Task: estimate the r2SCAN+rVV10 shifted to the HSE06 gap result for C<sub>6</sub>H<sub>2</sub>Cl<sub>3</sub>NO<sub>2</sub> (space group P-1, No. 2).
Answer: refractive index at 589 nm in a direction 37° from the a axis 1.73, index of refraction at 589 nm for light polarized 53° from the c-axis 1.94 and index of refraction at 589 nm for light polarized 39° from the c-axis 2.14

Task: estimate the r2SCAN shifted to the HSE06 gap result for CuGa5S8 (space group P-42m).
Answer: ordinary refractive index at 589 nm 2.53 and refractive index along the c axis at 589 nm 2.63

Task: estimate the r2SCAN+rVV10 shifted to the HSE06 gap result for the potassium bismuth aluminum telluride K<sub>2</sub>BiAlTe<sub>4</sub> (space group I-42m, No. 121).
Answer: ordinary refractive index at 589 nm 3.24 and refractive index along the c axis at 589 nm 3.81

Q: What does r2SCAN+rVV10 shifted to the HSE06 gap give for the potassium calcium hafnium selenide K<sub>2</sub>CaHfSe<sub>4</sub> (space group P2/m, No. 10)?
A: The index of refraction at 589 nm for light polarized 38° from the c-axis is 2.40, the refractive index at 589 nm in a direction 21° from the a axis is 2.67 and the index of refraction along b at a wavelength of 589 nm is 2.70.